Simulation summary

Calculations on AgFeOBr2 (Pca21) with r²SCAN+U+rVV10 yield a mass density of 5.00 g/cm³, an energy relative to competing phases of 84 meV per atom and a N(EF) of 0.29 per eV per atom.